Compound & Symmetry & System & Method & Remark & Result \\
\hline
BaP$_4$Te$_2$ & Pnma, orthorhombic & C incorporated on the P sublattice, defect on 8d at 0.07, 0.01, 0.46, under the growth conditions where it forms most easily & r2SCAN+rVV10 with HSE06 band edges & - & formation energy at the VBM for charge state +3 1.38 eV; formation energy at the VBM for charge state +2 2.02 eV; formation energy at the VBM for charge state +1 1.74 eV; formation energy at the VBM for charge state 0 2.00 eV; formation energy at the VBM for charge state -1 2.54 eV \\
Er2Ge2O7 & P41212 & F on O's site, site 8b at 0.03 0.08 0.87, in the growth that favours it most & r2SCAN with HSE06 band edges & - & formation energy at the VBM for charge state +1 -2.50 eV; formation energy at the VBM for charge state 0 1.96 eV; formation energy at the VBM for charge state -1 5.71 eV \\
ZnAl2Se4 & I-4 & F on Se's site, in the growth that favours it most & r2SCAN with HSE06 band edges & further charges may be stable & formation energy at the VBM for charge state +1 -0.40 eV; formation energy at the VBM for charge state -1 4.45 eV \\
Hg$_2$CdSe$_3$ & Cc, monoclinic & Se-site vacancy, 4a site (0.37, 0.42, 0.12), most favorable growth conditions for the defect & r2SCAN+rVV10 with HSE06 band edges & further charges may be stable & formation energy at the VBM for charge state +2 0.14 eV; formation energy at the VBM for charge state +1 0.50 eV; formation energy at the VBM for charge state 0 0.87 eV \\
SrSnV$_2$O$_8$ & C2/c, monoclinic & H at an interstitial site, under the most favorable growth conditions for the defect & r2SCAN with HSE06 band edges & - & formation energy at the VBM for charge state +1 -2.49 eV; formation energy at the VBM for charge state 0 1.10 eV; formation energy at the VBM for charge state -1 6.65 eV \\
CaTe$_2$ & Pa$\bar{3}$, cubic & H at an interstitial site, under the most favorable growth conditions for the defect & r2SCAN+rVV10 with HSE06 band edges & further charges may be stable & formation energy at the VBM for charge state +1 0.70 eV; formation energy at the VBM for charge state 0 1.87 eV; formation energy at the VBM for charge state -1 3.01 eV \\
CdSiAsP & I2$_1$2$_1$2$_1$, orthorhombic & O incorporated on the P sublattice, under the most favorable growth conditions for the defect & r2SCAN with HSE06 band edges & further charges may be stable & formation energy at the VBM for charge state +1 1.10 eV; formation energy at the VBM for charge state 0 2.54 eV; formation energy at the VBM for charge state -1 3.81 eV \\
luzonite-type In$_{0.25}$Ga$_{0.75}$N & - & N-site vacancy, reservoirs: phases into which the host would decompose & r2SCAN with HSE06 band edges & - & formation energy at the VBM for charge state +3 -0.15 eV; formation energy at the VBM for charge state +2 0.00 eV; formation energy at the VBM for charge state +1 0.29 eV; formation energy at the VBM for charge state 0 2.42 eV \\
half-Heusler ZrCoBi & - & H at an interstitial site, under the most favorable growth conditions for the defect & r2SCAN with HSE06 band edges & further charges may be stable & formation energy at the VBM for charge state +1 0.43 eV; formation energy at the VBM for charge state -1 2.87 eV \\
Cu$_2$HgSiTeS$_3$ & Cm, monoclinic & Pm incorporated on the Hg sublattice, under the most favorable growth conditions for the defect & r2SCAN with HSE06 band edges & - & formation energy at the VBM for charge state +1 -0.14 eV; formation energy at the VBM for charge state -1 2.04 eV \\
In$_2$Se$_3$ & Imm2, orthorhombic & Cr incorporated on the In sublattice, under the most favorable growth conditions for the defect & r2SCAN+rVV10 with HSE06 band edges & - & formation energy at the VBM for charge state +1 1.30 eV; formation energy at the VBM for charge state 0 1.45 eV; formation energy at the VBM for charge state -1 2.24 eV; formation energy at the VBM for charge state -2 4.08 eV \\
ordered Mg$_{0.25}$Cd$_{0.75}$O & Pmmm, orthorhombic & Mg self-interstitial, under the most favorable growth conditions for the defect & r2SCAN with HSE06 band edges & further charges may be stable & formation energy at the VBM for charge state 0 3.45 eV \\
Ti$_3$O$_3$N$_2$ & Cm, monoclinic & Mn incorporated on the Ti sublattice, Wyckoff position 2a at (0.73, 0, 0.89), chemical potentials set by the host's decomposition phases & r2SCAN with HSE06 band edges & further charges may be stable & formation energy at the VBM for charge state -1 3.08 eV \\
4H-AlN & P6$_3$mc, hexagonal & Mg incorporated on the Al sublattice, 2a site (0, 0, 0), most favorable growth conditions for the defect & r2SCAN with HSE06 band edges & further charges may be stable & formation energy at the VBM for charge state 0 2.26 eV; formation energy at the VBM for charge state -1 3.43 eV \\
K2Mg2AsP & P4mm & Al on Mg's site, in the growth that favours it most & r2SCAN+rVV10 with HSE06 band edges & - & formation energy at the VBM for charge state +1 -1.10 eV; formation energy at the VBM for charge state 0 1.14 eV \\
Ag2BeSnSe4 & I-42m & Sn on Ag's site, in the growth that favours it most & r2SCAN+rVV10 with HSE06 band edges & further charges may be stable & formation energy at the VBM for charge state +1 1.16 eV \\
CuCdGaS$_3$ & Cm, monoclinic & Mg incorporated on the Ga sublattice, under the most favorable growth conditions for the defect & r2SCAN with HSE06 band edges & - & formation energy at the VBM for charge state 0 0.32 eV; formation energy at the VBM for charge state -1 0.84 eV \\
GaAl$_2$Sb$_3$ & Cc, monoclinic & Al-site vacancy, 4a site (0.0, 0.42, 1.0), most favorable growth conditions for the defect & r2SCAN+rVV10 with HSE06 band edges & further charges may be stable & formation energy at the VBM for charge state +1 2.28 eV; formation energy at the VBM for charge state -1 2.81 eV; formation energy at the VBM for charge state -2 3.34 eV; formation energy at the VBM for charge state -3 4.12 eV \\
epsilon-Ag$_2$V$_4$O$_{11}$ & - & Ti incorporated on the vanadium sublattice, 4i, frac. coords. 0.15 0 0.15, atomic μ fixed by the host's decomposition phases & r2SCAN with HSE06 band edges & further charges may be stable & formation energy at the VBM for charge state +1 1.19 eV; formation energy at the VBM for charge state -1 2.18 eV \\
BaMgO$_2$ & Cmcm, orthorhombic & H at an interstitial site, under the most favorable growth conditions for the defect & r2SCAN with HSE06 band edges & - & formation energy at the VBM for charge state +1 -1.58 eV; formation energy at the VBM for charge state 0 2.82 eV; formation energy at the VBM for charge state -1 5.47 eV \\
SrAs2O6 & P-31m & F on O's site, in the growth that favours it most & r2SCAN with HSE06 band edges & further charges may be stable & formation energy at the VBM for charge state +1 -2.34 eV; formation energy at the VBM for charge state 0 2.11 eV; formation energy at the VBM for charge state -1 6.49 eV \\
SrAu$_2$S$_2$ & I4$_1$/amd, tetragonal & Mn incorporated on the Sr sublattice, under the most favorable growth conditions for the defect & r2SCAN+rVV10 with HSE06 band edges & - & formation energy at the VBM for charge state +2 1.36 eV; formation energy at the VBM for charge state -1 3.86 eV; formation energy at the VBM for charge state -2 6.77 eV; formation energy at the VBM for charge state -3 9.04 eV \\
ordered Mg$_{0.5}$Zn$_{0.5}$Se & Pmc2$_1$, orthorhombic & Zn-site vacancy, under the most favorable growth conditions for the defect & r2SCAN+rVV10 with HSE06 band edges & - & formation energy at the VBM for charge state +3 1.62 eV; formation energy at the VBM for charge state +2 1.34 eV; formation energy at the VBM for charge state 0 2.64 eV; formation energy at the VBM for charge state -1 2.99 eV; formation energy at the VBM for charge state -2 4.57 eV \\
Sr$_2$Al$_2$O$_5$ & Ima2, orthorhombic & Dy incorporated on the Sr sublattice, under the most favorable growth conditions for the defect & r2SCAN with HSE06 band edges & - & formation energy at the VBM for charge state +1 -3.53 eV \\